Within r2SCAN+DMFT at 600 K with a fixed double counting, Nb2HfC2 [C2/c] is found to have a relative DMFT spectral weight of the magnetic ions at the poorer gap edge (taken as 0 for no gap or a gap set by a wide band) of 0.00 %.
Within PBEsol+DMFT at 600 K with a fixed double counting, Al2RuMn [P4/mmm] is found to have a relative DMFT spectral weight of the magnetic ions at the poorer gap edge (taken as 0 for no gap or a gap set by a wide band) of 0.00 % and an average long-lived magnetic moment of the Mn atoms from DMFT of 2.58 μ_B.
AlCrV [P3m1] (double counting: fixed, bands: r2scan, kelvin: 600) was studied in r2SCAN+DMFT at 600 K with a fixed double counting, where its relative DMFT spectral weight of the magnetic ions at the poorer gap edge (taken as 0 for no gap or a gap set by a wide band) equals 0.00 %.
Within r2SCAN+DMFT at 600 K with a fixed double counting, Ni4CoSc [F-43m] (double counting: fixed, bands: r2scan, kelvin: 600) is found to have a relative DMFT spectral weight of the magnetic ions at the poorer gap edge (taken as 0 for no gap or a gap set by a wide band) of 0.00 % and an average long-lived magnetic moment of the Co atoms from DMFT of 1.63 μ_B.
V2CaS3 [R-3c] was studied in PBEsol+DMFT at 600 K, where its relative DMFT spectral weight of the magnetic ions at the poorer gap edge (taken as 0 for no gap or a gap set by a wide band) equals 83 %.
Co3W3N [Fd-3m] (double counting: fixed, kelvin: 600) was studied in r2SCAN+DMFT at 600 K with a fixed double counting, where its relative DMFT spectral weight of the magnetic ions at the poorer gap edge (taken as 0 for no gap or a gap set by a wide band) equals 0.00 %.
KTiC2N4 [R-3m] (double counting: fixed, bands: r2scan, kelvin: 600) was studied in r2SCAN+DMFT at 600 K with no U on the anions and a fixed double counting, where its relative DMFT spectral weight of the magnetic ions at the poorer gap edge (taken as 0 for no gap or a gap set by a wide band) equals 86 %.
Ti11MnO4 [P63/mmc] (u: 5.3, double counting: fixed, bands: r2scan, kelvin: 600) was studied in r2SCAN+DMFT at 600 K with U = 5.3 eV, no U on the anions and a fixed double counting, where its relative DMFT spectral weight of the magnetic ions at the poorer gap edge (taken as 0 for no gap or a gap set by a wide band) equals 0.00 %.